Calculated properties

compound & symmetry & theory & result \\
\hline
S$_5$Ta$_2$ & Pbam & PBEsol & unit cell volume 348.6 Å³; number of formula units Z 2 \\
GaOY$_3$ & Pm$\bar{3}$m & LDA & cell volume 97.66 Å³; number of formula units Z 1 \\
B$_2$KNaO$_{10}$Te$_2$ & C2 & r²SCAN & cell volume 341.4 Å³; number of formula units Z 2; volume per atom 10.67 Å³ \\
bcc Ti & - & PBE & conventional cell volume 34.34 Å³; number of atoms in the cell 2 \\
Pb2CGe & P-4m2 & MACE-MPA-0 (machine-learned potential) & volume of the conventional unit cell 99.89 Å³; number of atoms in the cell 4 \\
I$_6$ThZr$_2$ & P6$_3$/mcm & r²SCAN+rVV10 & volume of the unit cell (Z = 2) 598.9 Å³ \\
AlO$_4$Ta & C2/m & r²SCAN & conventional cell volume (24 atoms) 282.0 Å³; volume per atom 11.75 Å³ \\
Hg$_3$SSe$_2$ & P3m1 & Stillinger-Weber (force field) & conventional cell volume (12 atoms) 324.9 Å³ \\